We ran r²SCAN on orthorhombic SiP2 [Pnma] and found that its electronic dielectric constant is 8.54.